* Sr₂Pd₃Ge(101̄1) slab (R3̄m, #166), outermost layer Pd, subsurface Sr: r²SCAN vacuum work function 2.94 eV
* NbNi₃, (0001)-oriented film, ~13 Å thick: HSE06 vacuum work function 4.96 eV
* rock-salt MnN(100) slab (Fm3̄m, #225): r²SCAN vacuum work function 3.75 eV
* RhCu₈(411) slab (I4/mmm, #139): r²SCAN vacuum work function 4.65 eV
* MgAu₂Ga(101̄0) slab (P6₃/mmc, #194), 7.6 Å thick film: r²SCAN vacuum work function 4.40 eV
* Fe₄CoGa(103) slab (P4/mmm, #123): r²SCAN vacuum work function 4.70 eV
* Fe₃N₂(001) slab (Pbcm, #57), outermost layer FeN, subsurface Fe: r²SCAN vacuum work function 3.95 eV
* Ti5TaC4 (C2/m), (20-1) surface, ending in Ti over Ti and 2 C: r²SCAN vacuum work function 3.73 eV